DFT results

| formula | symmetry | method | result |
|---|---|---|---|
| CsBaSb | P4/nmm, No. 129 | PET-OMAD-S (machine-learned potential) | unit cell volume 304.3 Å³; number of formula units Z 2 |
| In6P3BiSb2 | P3m1, No. 156 | PBEsol | unit cell volume (Z = 1) 363.5 Å³ |
| KMoF7 | R3, No. 146 | r²SCAN+rVV10 | conventional cell volume (hexagonal axes) 358.8 Å³; number of formula units Z 3; volume per atom 13.29 Å³ |
| BaZnF4 | Cmc21, No. 36 | CHGNet 0.3.0 (machine-learned potential) | unit-cell volume 378.1 Å³; number of formula units Z 4 |